Simulation summary

HgCaF4 (space group P4/mmm)
functional: DFT-LDA
me*: 0.47 m0

C17H11ClO2 (space group P2_1)
functional: r2SCAN+rVV10
avg. Bader charge (C): 0.10 e
avg. Bader charge (H): 0.08 e
avg. Bader charge (O): -1.16 e
avg. Bader charge (Cl): -0.21 e

CdGeN2 (space group Pna2_1)
functional: r²SCAN
enthalpy of formation: -0.1 eV per atom

NbRhIr2 (space group P4/mmm), (100) surface, ending in half a plane of RhIr over NbIr
functional: r²SCAN
displacement of surface rhodium atoms away from the middle of the slab: -0.24 Å
displacement of surface iridium atoms away from the middle of the slab: -0.29 Å

K2Ca2C3O9 (space group R3)
functional: r²SCAN
total (electronic + ionic) dielectric constant: 8

WRu7 (space group P-6m2)
functional: r²SCAN
ωp (E ∥ a): 5.7 eV
ħω_p,c: 6.5 eV

AuCo2Se4 (space group Fd-3m)
functional: HSE
calculated fundamental gap including spin–orbit effects: 0.00 eV

W3Te2Se4 (space group Cmcm)
functional: r²SCAN
calculated bandgap: 1.1 eV

ZnNiNb2 (space group P4/mmm)
functional: r²SCAN
elastic stiffness constant C11: 223 GPa
elastic stiffness constant C12: 166 GPa
elastic stiffness constant C13: 135 GPa
elastic stiffness constant C33: 249 GPa
elastic stiffness constant C44: 114 GPa
elastic stiffness constant C66: 17.2 GPa

NbCsCl6 (space group R-3m)
functional: GGA-PBEsol
enthalpy of formation: -1.6 eV per atom

AlTlGeS3 (space group P2_1/m), Si incorporated on the Al sublattice (Si_Al), in the growth that favours it most
functional: r2SCAN with HSE06 band edges
formation energy E_f of the defect with charge +1 for a Fermi level at the top of the valence band: 0.81 eV
formation energy E_f of the defect with charge 0 for a Fermi level at the top of the valence band: 1.69 eV
formation energy E_f of the defect with charge -1 for a Fermi level at the top of the valence band: 2.58 eV

Rb3Sr2PaTe6 (space group C2/m)
functional: r2SCAN+rVV10
hole effective mass at 9° from the a axis: 2.1 m0
hole effective mass along [010]: 2.8 m0
hole effective mass at 9° from the normal to the ab plane: 9.2 m0